Q: What does r²SCAN+rVV10 give for Ba3AuP [P21/m]?
A: The energy above hull is 105 meV/atom, the cohesive energy is 3.65 eV/atom, the states at Fermi level is 0.58 per eV per atom, the unenhanced Sommerfeld coefficient is 6.85 mJ/(mol K²), the density is 4.88 g/cm³ and the formation energy with spin-orbit coupling is -0.831 eV/atom.